Computed values

[r2SCAN] InY2CaO (P4/mmm, #123): plasma frequency = 2.96 eV, rms Fermi velocity = 4.29 ×10⁵ m/s, resistivity times mean free path = 24.3 ×10⁻¹⁶ Ω m², lowest plasma frequency = 2.41 eV, highest plasma frequency = 3.21 eV, resistivity times mean free path along best axis = 20.6 ×10⁻¹⁶ Ω m²
[r2SCAN] NbNi3Pt4 (I4/mmm): plasma frequency = 2.91 eV, rms Fermi velocity = 2.67 ×10⁵ m/s, resistivity times mean free path = 17.3 ×10⁻¹⁶ Ω m², lowest plasma frequency = 2.45 eV, highest plasma frequency = 3.11 eV, resistivity times mean free path along best axis = 15.4 ×10⁻¹⁶ Ω m²
[r2SCAN] CuHf10Sb5 (I422, #97): plasma frequency = 2.48 eV, rms Fermi velocity = 3.22 ×10⁵ m/s, resistivity times mean free path = 28.1 ×10⁻¹⁶ Ω m², lowest plasma frequency = 1.74 eV, highest plasma frequency = 3.52 eV, resistivity times mean free path along best axis = 15.1 ×10⁻¹⁶ Ω m²
[r2SCAN] Zr3Pt5 (P4/mmm): plasma frequency = 4.15 eV, rms Fermi velocity = 5.50 ×10⁵ m/s, resistivity times mean free path = 16.3 ×10⁻¹⁶ Ω m², lowest plasma frequency = 3.26 eV, highest plasma frequency = 4.52 eV, resistivity times mean free path along best axis = 13.6 ×10⁻¹⁶ Ω m²
[r2SCAN] BiPd6Se (R-3m, #166): plasma frequency = 4.22 eV, rms Fermi velocity = 4.45 ×10⁵ m/s, resistivity times mean free path = 13.1 ×10⁻¹⁶ Ω m², lowest plasma frequency = 3.92 eV, highest plasma frequency = 4.37 eV, resistivity times mean free path along best axis = 12.3 ×10⁻¹⁶ Ω m²
[r2SCAN] SnVTiC (P-3m1, #164): plasma frequency = 3.99 eV, rms Fermi velocity = 4.36 ×10⁵ m/s, resistivity times mean free path = 14.2 ×10⁻¹⁶ Ω m², lowest plasma frequency = 1.92 eV, highest plasma frequency = 4.69 eV, resistivity times mean free path along best axis = 10.4 ×10⁻¹⁶ Ω m²
[r2SCAN] Pt2V3Nb3 (R32, #155): plasma frequency = 2.58 eV, rms Fermi velocity = 2.12 ×10⁵ m/s, resistivity times mean free path = 17.5 ×10⁻¹⁶ Ω m², lowest plasma frequency = 2.50 eV, highest plasma frequency = 2.61 eV, resistivity times mean free path along best axis = 16.9 ×10⁻¹⁶ Ω m²
[r²SCAN+rVV10] La2SrGeN (P4/mmm, #123): plasma frequency = 3.40 eV, rms Fermi velocity = 5.14 ×10⁵ m/s, resistivity times mean free path = 22.1 ×10⁻¹⁶ Ω m², lowest plasma frequency = 3.07 eV, highest plasma frequency = 3.56 eV, resistivity times mean free path along best axis = 20.2 ×10⁻¹⁶ Ω m²
[r2SCAN] YHgTl (P-3m1): plasma frequency = 2.03 eV, rms Fermi velocity = 4.93 ×10⁵ m/s, resistivity times mean free path = 61.2 ×10⁻¹⁶ Ω m², lowest plasma frequency = 1.80 eV, highest plasma frequency = 2.14 eV, resistivity times mean free path along best axis = 55.9 ×10⁻¹⁶ Ω m²
[r2SCAN] AlTi4AsN2 (P-6m2, #187): plasma frequency = 2.90 eV, rms Fermi velocity = 2.99 ×10⁵ m/s, resistivity times mean free path = 19.9 ×10⁻¹⁶ Ω m², lowest plasma frequency = 2.60 eV, highest plasma frequency = 3.04 eV, resistivity times mean free path along best axis = 17.9 ×10⁻¹⁶ Ω m²
[r2SCAN] PdNi3Zr2HfAs4 (Pm, #6): plasma frequency = 1.07 eV, rms Fermi velocity = 2.42 ×10⁵ m/s, resistivity times mean free path = 114 ×10⁻¹⁶ Ω m², lowest plasma frequency = 0.90 eV, highest plasma frequency = 1.18 eV, resistivity times mean free path along best axis = 94.4 ×10⁻¹⁶ Ω m²
[r2SCAN] Sc2SbS (Pnma, #62): plasma frequency = 2.25 eV, rms Fermi velocity = 3.47 ×10⁵ m/s, resistivity times mean free path = 35.0 ×10⁻¹⁶ Ω m², lowest plasma frequency = 1.48 eV, highest plasma frequency = 2.55 eV, resistivity times mean free path along best axis = 26.3 ×10⁻¹⁶ Ω m²